| crystal | space group | theory | result |
|---|---|---|---|
| copper lead telluride Cu2PbTe3 | Imm2, No. 44 | HSE06 | conventional cell volume (Z = 2) 358.4 Å³ |
| Zn-Ag compound Zn7Ag | P-6m2, No. 187 | PBEsol | conventional cell volume 114.1 Å³; number of formula units Z 1 |
| magnesium thallium carbide MgTl2C2 | P-3m1, No. 164 | revPBE+D3(BJ) | conventional cell volume (Z = 1) 81.68 Å³ |
| Ho-Tl compound HoTl | Cmcm, No. 63 | PBE | conventional cell volume (8 atoms) 227.7 Å³ |